Q: What does TM give for Hf4 Pd1 Pt1 (space group P4/mmm) (-2.4% uniaxial strain along [001])?
A: The density of states N(E) averaged over approximately E_F ± 0.2 eV is 0.507 states/eV per atom, the strain energy is 3.567 meV per atom and the applied uniaxial stress (σ > 0 for tension) is -2.627 GPa.

Q: What does r2SCAN+rVV10 give for Cl5 Nb1 O1 Rb2 (space group I4mm)?
A: The occupation n_3p per Cl atom is 5.5 and the occupied Cl 3p band centre relative to the VBM is -1.67 eV.

Q: What does r2SCAN+U shifted to the HSE06 gap give for Cs2 F12 Na1 V3 (space group R-3)?
A: The static refractive index n(0) is 1.51, the high-frequency relative permittivity is 2.28, the refractive index n (λ = 589 nm) is 1.53, the optical birefringence (λ → ∞) is 0.034, the Δn at 589 nm is 0.024 and the Abbe value is 27.

Q: What does r2SCAN give for Pt1 Zn8 (space group I4/mmm)?
A: The density of states N(E) averaged over approximately E_F ± 0.2 eV is 0.239 states/eV per atom.

Task: estimate the PBEsol result for Ta (space group Fm-3m) (remark: doubtful: the cell is unstable against strain in DFT).
Answer: elastic modulus C11 102.2 GPa, elastic modulus C12 253.8 GPa and elastic modulus C44 51.94 GPa

Task: estimate the r2SCAN with HSE06 band edges result for the point defect Sr_Na in H6 Na2 Pt1 (space group Fm-3m) (in equilibrium with the phases into which the crystal would decompose).
Answer: formation energy in the +1 charge state with the Fermi level at the valence band maximum -3.40 eV and formation energy in the 0 charge state with the Fermi level at the valence band maximum 1.07 eV

Q: What does r2SCAN+rVV10 give for the ordered Ba0.5Ca0.5Sb2 (001) surface (space group Pm) (top layer Ba, then Sb)?
A: The E_vac − E_F is 2.4 eV.

Task: estimate the r2SCAN+U shifted to the HSE06 gap result for C6 Fe1 K1 Li3 O12 (space group C2/c).
Answer: energy at which direct absorption first reaches 1 per micrometre 4.19 eV, calculated absorption onset relative to the band gap 1.42 eV, energy at which direct absorption first reaches 10 per micrometre 5.71 eV, direct-transition absorption coefficient α(589 nm) 0.00 per μm and ideal solar cell efficiency η (thickness L = 0.5 μm, direct absorption) 1.7 %

Task: estimate the r2SCAN result for Au1 Mg1 Mn1 Pd1 (space group F-43m).
Answer: B_0 114 GPa

Q: What does r2SCAN+rVV10 give for linarite (PbCu(SO4)(OH)2)?
A: The per-axis rms displacement of Pb atoms from equilibrium at 298 K is 0.128 Å, the per-axis rms displacement of Cu atoms from equilibrium at 298 K is 0.099 Å, the per-axis rms displacement of H atoms from equilibrium at 298 K is 0.154 Å, the per-axis rms displacement of S atoms from equilibrium at 298 K is 0.099 Å and the per-axis rms displacement of O atoms from equilibrium at 298 K is 0.124 Å.

Q: What does r2SCAN+U give for Ag2 Cr1 Gd1 O4 (space group P-3m1)?
A: The calculated min. direct gap is 2.27 eV.

Task: estimate the r2SCAN result for Ag4 Sc1 Y3 (space group P4/mmm).
Answer: shortest Sc–Ag bond length 2.97 Å and shortest Y–Ag bond length 3.12 Å

Task: estimate the r2SCAN result for Cu4 Ge4 Sc1 Y2 (space group Immm).
Answer: V_zz(Cu) -2.05 ×10²¹ V/m², η_Q(Cu) 0.74, magnitude of C_Q(Cu) 10.9 MHz and highest ν_NQR(Cu) 5.93 MHz

Task: estimate the r2SCAN result for the Co2 Ga1 Zn2 (100) surface (space group P4/mbm) (11.8 Å film) (remark: doubtful).
Answer: net spin moment 0.2 μB per atom

Q: What does r2SCAN give for a dilute V solute in ZrRh (space group Pnma) (remark: it replaces Zr; with a chemical potential of -0.84 eV for the replaced atom)?
A: The solution energy E_sol (elemental solute reference) is 0.72 eV.

Task: estimate the HSE06 result for C22H30MgO10 (space group P-1).
Answer: calculated band gap E_g 4.5 eV

Task: estimate the DD-RSH-CAM result for the point defect In_i in In6 Mo1 O12 (space group R-3).
Answer: trap level E_t − E_v (3+/2+) 3.09 eV and trap depth E_c − E_t (3+/2+) 1.42 eV

Q: What does r2SCAN give for C1 N1 Os4 Tc4 (space group R-3m)?
A: The B_0 is 390 GPa.

Task: estimate the r2SCAN result for Au6 Pd5 Zr1 (space group Cmmm).
Answer: V_zz(Zr) -1.76 ×10²¹ V/m², η_Q(Zr) 0.54, magnitude of C_Q(Zr) 7.50 MHz and highest ν_NQR(Zr) 2.14 MHz

Task: estimate the r2SCAN+rVV10 result for Ag1 Cl4 Ga1 (space group I-4).
Answer: mean Bader basin volume V_Bader of Ag 23.6 Å3, mean Bader basin volume V_Bader of Ga 10.8 Å3 and mean Bader basin volume V_Bader of Cl 31.5 Å3

Task: estimate the r2SCAN with HSE06 band edges result for the point defect Pb_i in O4 Pb1 U1 (space group Pbcm) (in the growth that favours it most) (remark: further charges may be stable).
Answer: energy of defect formation with the Fermi level at the gap centre 2.84 eV

Q: What does HSE06 give for O2 Ru1 (space group P21/c)?
A: The calculated min. direct gap is 1.11 eV.

Q: What does r2SCAN give for HgBeS2 (space group Pna21) (at 300 K)?
A: The force from third-order IFCs as % of that from second-order IFCs at classical thermal displacements is 20, the percentage share of four-phonon interactions in the scattering of heat-conducting phonons is 20 and the off-diagonal contribution to lattice thermal conductivity in percent is 11.

Q: What does HSE06 give for I-42d CdSiAs2(101) covered by I-42d AgInS2(101), coincidence cell 2 (remark: this method missed its lab check)?
A: The valence-band offset (AgInS2 minus CdSiAs2) is -0.04 eV and the conduction-band offset (AgInS2 minus CdSiAs2) is -0.04 eV.